| crystal | space group | functional | remark | result |
|---|---|---|---|---|
| CuIr | P4/mmm | revPBE | - | unit cell volume (Z = 1) 27.39 Å³; volume per atom 13.70 Å³ |
| HfGa2 | Cmmm | PET-OMat-S (machine-learned potential) | - | unit cell volume (Z = 4) 212.1 Å³; volume per atom 17.67 Å³ |
| Rb2SnSbH | P21/m | r2SCAN+rVV10 | - | unit cell volume (Z = 2) 343.4 Å³; volume per atom 34.34 Å³ |
| HfAu | Pmma | HISS | doubtful: it relaxed to a cell whose proportions differ from the given one's by over 8% | unit cell volume 77.74 Å³; number of formula units Z 2 |
| SrMo2S6 | C2/m | DFT (PBEsol) | - | unit cell volume 409.5 Å³; number of atoms in the cell 18 |
| GdInO2 | C2/c | r2SCAN meta-GGA | - | unit cell volume 271.8 Å³; number of atoms in the cell 16 |
| ZrGe2O6 | C2 | r2SCAN meta-GGA | - | unit cell volume 293.4 Å³; number of formula units Z 2; volume per atom 16.30 Å³ |
| SrSnO3 | Cmcm | rigid-ion Morse (force field) | - | unit cell volume (Z = 4) 266.8 Å³ |